Compound; Symmetry; System; Theory; Remark; Result
Ca4GeN4; P21/c; V(N) center, Wyckoff position 4e at (0.09, 0.75, 0.51); r2SCAN with HSE06 band edges; further charges may be stable; "ZPL (e⁻ capture at q = +2) 1.62 eV; Franck-Condon shift dFC for capture of an electron by a center of charge +2 0.59 eV; mean phonon energy Eph for capture of an electron by the +2 charge state 49 meV; lower bound on the HR factor for electron capture at charge +2 12.0; classical ΔEb for nonradiative electron capture at charge +2 0.45 eV; luminescence peak if a centre of charge +2 captures an electron radiatively 1.03 eV"
strontium disulfide; I4/mcm; H(i) center; r2SCAN with HSE06 band edges; -; "ZPL (e⁻ capture at q = 0) 1.72 eV; Franck-Condon shift dFC for capture of an electron by a center of charge 0 0.45 eV; mean phonon energy Eph for capture of an electron by the 0 charge state 30 meV; lower bound on the HR factor for electron capture at charge 0 15.1; classical ΔEb for nonradiative electron capture at charge 0 0.90 eV; luminescence peak if a centre of charge 0 captures an electron radiatively 1.27 eV"
yttrium gallium garnet (Y3Ga5O12); -; O(i) center; r2SCAN with HSE06 band edges; further charges may be stable; "ZPL energy for hole capture by the -2 charge state 3.34 eV; Franck-Condon shift dFC for capture of a hole by a center of charge -2 1.62 eV; mean phonon energy of the q → q + 1 hole-capture transition with q = -2 34 meV; HR factor S, lower limit (h⁺ capture, charge state -2) 47.5; classical activation energy for non-radiative capture of a hole by the defect with charge -2 0.46 eV; vertical emission energy for radiative hole capture by the -2 state 1.72 eV"
1T-platinum disulfide; -; H(i) center; r2SCAN+rVV10 with HSE06 band edges; further charges may be stable; "ZPL energy for hole capture by the -1 charge state 0.78 eV; Franck-Condon shift dFC for capture of a hole by a center of charge -1 0.16 eV; mean phonon energy of the q → q + 1 hole-capture transition with q = -1 123 meV; classical activation energy for non-radiative capture of a hole by the defect with charge -1 0.61 eV; vertical emission energy for radiative hole capture by the -1 state 0.62 eV; PL band width W(300 K) for hole capture by the -1 state 0.33 eV"
BaCaGa4O8; Imm2; Li on Ca's site; r2SCAN with HSE06 band edges; -; "ZPL (e⁻ capture at q = 0) 3.58 eV; Franck-Condon shift dFC for capture of an electron by a center of charge 0 1.80 eV; mean phonon energy Eph for capture of an electron by the 0 charge state 55 meV; lower bound on the HR factor for electron capture at charge 0 32.7; classical ΔEb for nonradiative electron capture at charge 0 0.44 eV; luminescence peak if a centre of charge 0 captures an electron radiatively 1.77 eV"
Mg3TeO6; R-3; interstitial Te; r2SCAN with HSE06 band edges; further charges may be stable; "ZPL energy for hole capture by the +3 charge state 2.86 eV; Franck-Condon shift dFC for capture of a hole by a center of charge +3 1.61 eV; mean phonon energy of the q → q + 1 hole-capture transition with q = +3 59 meV; HR factor S, lower limit (h⁺ capture, charge state +3) 27.2; classical activation energy for non-radiative capture of a hole by the defect with charge +3 0.24 eV; vertical emission energy for radiative hole capture by the +3 state 1.25 eV"
AlCuTeSe; Cc; Si(Al) center; r2SCAN with HSE06 band edges; -; "ZPL energy for hole capture by the 0 charge state 1.43 eV; Franck-Condon shift dFC for capture of a hole by a center of charge 0 0.32 eV; mean phonon energy of the q → q + 1 hole-capture transition with q = 0 21 meV; HR factor S, lower limit (h⁺ capture, charge state 0) 14.9; classical activation energy for non-radiative capture of a hole by the defect with charge 0 0.98 eV; vertical emission energy for radiative hole capture by the 0 state 1.12 eV"
BaZn2P2O8; P21/c; V(Ba) center; r2SCAN with HSE06 band edges; further charges may be stable; "ZPL (e⁻ capture at q = -1) 3.83 eV; Franck-Condon shift dFC for capture of an electron by a center of charge -1 1.29 eV; mean phonon energy Eph for capture of an electron by the -1 charge state 79 meV; lower bound on the HR factor for electron capture at charge -1 16.3; classical ΔEb for nonradiative electron capture at charge -1 1.25 eV; luminescence peak if a centre of charge -1 captures an electron radiatively 2.54 eV"
Cs2SnN6H12; P-3; V(N) center; r2SCAN+rVV10 with HSE06 band edges; -; "ZPL energy for hole capture by the 0 charge state 3.10 eV; Franck-Condon shift dFC for capture of a hole by a center of charge 0 1.39 eV; mean phonon energy of the q → q + 1 hole-capture transition with q = 0 48 meV; HR factor S, lower limit (h⁺ capture, charge state 0) 29.1; classical activation energy for non-radiative capture of a hole by the defect with charge 0 0.53 eV; vertical emission energy for radiative hole capture by the 0 state 1.71 eV"
SrSi7N10; Pc; N(Si) center, Wyckoff site 2a, x = 0.65, y = 0.38, z = 0.28; r2SCAN with HSE06 band edges; further charges may be stable; "ZPL (e⁻ capture at q = 0) 2.69 eV; Franck-Condon shift dFC for capture of an electron by a center of charge 0 0.90 eV; mean phonon energy Eph for capture of an electron by the 0 charge state 81 meV; lower bound on the HR factor for electron capture at charge 0 11.1; classical ΔEb for nonradiative electron capture at charge 0 0.88 eV; luminescence peak if a centre of charge 0 captures an electron radiatively 1.79 eV"
PmPr2Cs3S6; C2/m; V(Pm) center; r2SCAN+rVV10 with HSE06 band edges; further charges may be stable; "ZPL (e⁻ capture at q = -2) 1.54 eV; Franck-Condon shift dFC for capture of an electron by a center of charge -2 0.55 eV; mean phonon energy Eph for capture of an electron by the -2 charge state 21 meV; lower bound on the HR factor for electron capture at charge -2 26.4; classical ΔEb for nonradiative electron capture at charge -2 0.44 eV; luminescence peak if a centre of charge -2 captures an electron radiatively 0.99 eV"
V2O3(SeO4)2; C2/c; Nb on V's site; r2SCAN with HSE06 band edges; further charges may be stable; "ZPL (e⁻ capture at q = +3) 2.58 eV; Franck-Condon shift dFC for capture of an electron by a center of charge +3 1.29 eV; mean phonon energy Eph for capture of an electron by the +3 charge state 66 meV; lower bound on the HR factor for electron capture at charge +3 19.6; classical ΔEb for nonradiative electron capture at charge +3 0.32 eV; luminescence peak if a centre of charge +3 captures an electron radiatively 1.29 eV"
AlInSb2; I-42d; O(Sb) center; r2SCAN+rVV10 with HSE06 band edges; further charges may be stable; "ZPL (e⁻ capture at q = +1) 0.71 eV; Franck-Condon shift dFC for capture of an electron by a center of charge +1 0.51 eV; mean phonon energy Eph for capture of an electron by the +1 charge state 13 meV; lower bound on the HR factor for electron capture at charge +1 39.7; classical ΔEb for nonradiative electron capture at charge +1 0.02 eV"
Sr3Ga4O9; P-1; interstitial O; r2SCAN with HSE06 band edges; further charges may be stable; ZPL energy for hole capture by the -2 charge state 2.58 eV
BaY2O4; Pnma; K on Ba's site; r2SCAN with HSE06 band edges; -; "ZPL (e⁻ capture at q = 0) 4.09 eV; Franck-Condon shift dFC for capture of an electron by a center of charge 0 1.20 eV; mean phonon energy Eph for capture of an electron by the 0 charge state 48 meV; lower bound on the HR factor for electron capture at charge 0 25.2; classical ΔEb for nonradiative electron capture at charge 0 1.75 eV; luminescence peak if a centre of charge 0 captures an electron radiatively 2.89 eV"
Sc2Pr2BaO7; P42/mnm; V(O) center, crystallographic position 8j, x/a = 0.31, y/b = 0.31, z/c = 0.29; r2SCAN with HSE06 band edges; further charges may be stable; "ZPL energy for hole capture by the +1 charge state 3.06 eV; Franck-Condon shift dFC for capture of a hole by a center of charge +1 0.84 eV; mean phonon energy of the q → q + 1 hole-capture transition with q = +1 53 meV; HR factor S, lower limit (h⁺ capture, charge state +1) 15.9; classical activation energy for non-radiative capture of a hole by the defect with charge +1 1.47 eV; vertical emission energy for radiative hole capture by the +1 state 2.22 eV"